First-principles data

At the rev-vdW-DF2 level, 2Ha-TaSe2 shows a conventional cell volume (Z = 2) of 133.4 Å³ and a volume per atom of 22.24 Å³.
According to r2SCAN, ZnBe2Te3 (Imm2, no. 44) has a conventional cell volume (Z = 2) of 293.9 Å³ and a volume per atom of 24.49 Å³.
At the EAM (force field) level, TiW (Cmmm) shows a unit-cell volume (4 atoms) of 67.16 Å³ and a volume per atom of 16.79 Å³.
According to HSE06, Cs2In3I2Br3 (C2/m, no. 12) has a unit cell volume of 914.2 Å³, a number of formula units Z of 2 and a volume per atom of 45.71 Å³.
According to HSE06, Zn4SnSiO8 (I-4, no. 82) has a volume of the conventional unit cell of 349.2 Å³ and a number of formula units Z of 2.
At the PBEsol level, Pb4SSeTe2 (Cmmm) shows a unit-cell volume of 486.8 Å³ and a number of formula units Z of 2.
At the r2SCAN+D4 level, ullmannite-type IrSbS shows a cell volume V of 221.6 Å³ and a number of formula units Z of 4.
At the r2SCAN level, Ni8As (I4/mmm) shows a unit cell volume (18 atoms) of 194.6 Å³.